Calculations on Au2 Cr1 Pd9 (#123) with DFT (r2SCAN) yield a conventional cell volume (12 atoms) of 183.1 Å³ and a volume per atom of 15.26 Å³.
Calculations on Al1 Fe2 (#141) with DFT (r2SCAN) yield a conventional cell volume of 299.4 Å³, a number of formula units Z of 8 and a volume per atom of 12.47 Å³.